[r²SCAN+U] Ba7Mn(BO3)6 (space group R-3): nearest neighbours (B–O) = 1.36 Å, nearest neighbours (Mn–O) = 1.94 Å, nearest neighbours (Ba–O) = 2.63 Å
[HSE06 hybrid DFT] Li₂AgPtCl₈ (space group No. 2): theoretical least direct gap = 1.38 eV
[r²SCAN+rVV10] C₈H₁₂BrNO₃ (space group No. 1): theoretical band gap = 3.53 eV
[r²SCAN with HSE06 band edges] Pt contact to AlP(110) (remark: this method failed a lab check: a barrier's change between two contacts on one III–V crystal; this method failed a lab check: a barrier's change between two nitrides or other such compounds on Si or Ge): electron barrier = 0.93 eV, hole barrier = 1.33 eV
[r2SCAN meta-GGA] a-ZrO₂–SiO₂ (77 mol% ZrO₂, 23 mol% SiO₂) (remark: a learned potential made the glass): static dielectric constant = 17.885
[r²SCAN+rVV10] Li2CdAl4Te8 (space group C2): volume = 31.0 Å³/atom
[r²SCAN+rVV10 with HSE06 band edges] film of ZnSnAs₂(100) on MgO(100): valence offset (film less substrate) = 3.02 eV, conduction offset (film less substrate) = -3.03 eV
[r2SCAN meta-GGA] (001) CaYRh₂Zn surface (space group No. 44), Ca-terminated, with Rh₂Zn beneath and, on the other side, Y-terminated, with Rh₂Zn beneath: mean surface energy = 1.09 J/m², mean tensile surface stress averaged over directions = 2.0 N/m